Calculated properties

Q: What does HSE06 give for an indium atom occupying an aluminum site (InAl) in amorphous AlO (atomic ratio Al:O = 40:60) (avg. over sites) (remark: this method missed its lab check; a learned potential made the glass; only 1 of 6 sites gave a value)?
A: The vertical defect level above Ev, charge state +1 to 0 is 2.08 eV and the E_CBM − ε_vert(+1→0) is 3.23 eV.

Task: estimate the r²SCAN with HSE06 band edges result for a cobalt atom occupying a magnesium lattice site (CoMg) in MgCaSi (space group Pnma).
Answer: (0/1-) defect level above the top of the valence band 0.10 eV and (0/1-) defect level below the bottom of the conduction band 0.19 eV

Q: What does PBE0 give for eta-TiNi3 (space group P63/mmc)?
A: The formation enthalpy is -0.42 eV/atom.
Experiment gives it a formation enthalpy of -139.3 kJ/mol, or -0.3609 eV/atom (hexagonal, 298 K).

Task: estimate the r2SCAN result for AlAgO₂ (space group P6₃/mmc).
Answer: frequency of the lowest Γ-point optical mode (negative values denote imaginary frequencies) 47.42 cm-1, κl,avg (300 K) 44.01 W/(m K), κL (⊥ c, 300 K) 47.30 W/(m K), phonon thermal conductivity along the c-axis at 300 K 37.43 W/(m K) and isotropic average of the lattice thermal conductivity tensor at 300 K in the absence of isotopic disorder 44.59 W/(m K)